Computed values

According to r2SCAN+rVV10, BaRhBi2 intermetallic in Cmcm, orthorhombic has a closest Rh–Bi contact distance of 2.65 Å and a closest Ba–Bi contact distance of 3.68 Å.
At the MACE-MPA-0 (machine-learned potential) level, Fe_{Co} (site 2 of 4) in Mn3Co7Pt2 intermetallic in Pm, monoclinic (1-in-14 replacement) shows a substitution energy of -0.04 eV.
According to HSE06 with spin–orbit coupling, electrons in Rb3(B12H12)Br in R-3m has a S (600 K, doping 1e+18 cm⁻³) of -474 uV/K, a S (600 K, doping 1e+19 cm⁻³) of -279 uV/K and a S (600 K, doping 1e+20 cm⁻³) of -110 uV/K.
At the r2SCAN meta-GGA level, ScRuGa3 in Pm-3m shows an electron–phonon mass-enhancement parameter λ of 0.31, a partial λ of the lowest three phonon branches relative to λ_tot of 16 %, a Tc of 0.00 K, an anisotropic superconducting transition temperature of 0.00 K, a renormalized Sommerfeld coefficient γ0(1 + λep) of 3.8 mJ/(K² mol of formula units) and a N_↑(EF) + N_↓(EF) of 0.25 per eV per atom.
At the r2SCAN+U level, a random solid solution of GdTixGa1−xO3 (x = 0.375) in Pnma, orthorhombic shows an E_mix of 4.7 meV per atom, a regular solution parameter Ω of 0.099 eV per shared site, a net spin moment ms of 1.32 μB/atom, a ρ of 7.72 g cm⁻³ and a volume in excess of the Vegard's law prediction of 0.2 %.
At the r2SCAN meta-GGA level, Ca3Mg3Zn2 in P-62m shows a shear modulus μ of 13.4 GPa, an elastic modulus (E) of 35.4 GPa, a lateral contraction ratio ν of 0.32, a ρ of 2.50 g cm⁻³, a K of 32.2 GPa and a universal anisotropy index (5G_V/GR + KV/KR − 6) of 1.1.
According to r2SCAN meta-GGA, the 119Sn Mössbauer spectrum of Pd15InSn4 intermetallic in P4/mmm, tetragonal has an average isomer shift relative to CaSnO3 or SnO2 of 1.69 mm/s.
At the HSE12 level, zirconium ditelluride in P6_3mc, hexagonal (at the lattice parameters of TiTe2) shows a calculated VBM–CBM gap of 0.00 eV.